Computed values

RuAsP [Pmn21]
functional: PBEsol on HSE06 bands + SOC
isotropically averaged hole mobility (T = 300 K): 425.4 cm2/V·s
mean in-plane hole mobility at 300 K (plane of strain): 401.6 cm2/V·s
μp normal to the strained plane at 300 K: 473.0 cm2/V·s